DFT (PBEsol) gives PdNi [C2/m, monoclinic] a current-weighted MFP at 300 K of 61 nm and a current spin polarization (majority spin positive) of 85 %.